First-principles data

Q: What does revPBE give for tetrachlorotitanium in No. 14 (remark: it relaxed far from the starting structure)?
A: The unit-cell edge length a is 12.644 Å, the unit-cell parameter b is 8.103 Å, the lattice parameter c is 12.761 Å and the angle between the a and c axes is 103.53 degrees.

Task: estimate the r2SCAN+rVV10 result for Fm-3m Au(110) on F-43m Li2AgSb(110), fit 3.
Answer: shortest distance across the interface 2.49 Å and interfacial dipole energy 1.02 eV

Task: estimate the DFT-r2SCAN result for Hf3O3N2 in No. 36.
Answer: optical permittivity ε_opt 5.05, ionic dielectric constant 11.2, index of refraction 2.25, double refraction 0.124, reflectivity below the band gap 0.147 and electronic polarizability 15.4 Å³ per formula unit

Task: estimate the r2SCAN+rVV10 result for Ba2Rh2GeSi in P4mm.
Answer: ε2 at 0.5 eV excluding the intraband (Drude) term 15, ε2 at 0.75 eV excluding the intraband (Drude) term 22, ε2 at 1 eV excluding the intraband (Drude) term 27, ε2 at 1.25 eV excluding the intraband (Drude) term 23, ε2 at 1.5 eV excluding the intraband (Drude) term 18 and ε2 at 2 eV excluding the intraband (Drude) term 9.5

Q: What does DFT-r2SCAN give for K3Sr2RuO6 in C2/m?
A: The mh* (∥ a) is 3.1 mₑ.

Q: What does Meep, on r2SCAN+rVV10 give for Sc2Mg2Zn in No. 139?
A: The wire-grid polarizer extinction ratio at 248 nm is 22.0 dB and the TM transmittance of the wire-grid polarizer at 248 nm is 44 %.

Q: What does DFT-r2SCAN give for LaCo5Ge3 in No. 63?
A: The number of 4s electrons per germanium atom in filled states is 1.4, the centre of gravity of the occupied Ge 4s states with respect to the Fermi energy is -9.40 eV, the number of 4p electrons per germanium atom in filled states is 3.1 and the centre of gravity of the occupied Ge 4p states with respect to the Fermi energy is -3.66 eV.

Task: estimate the DFT-r2SCAN result for a neutral Ba-site vacancy (VBa) in barium zirconium trisilicate in No. 188 (Ba-rich).
Answer: E_f 11.62 eV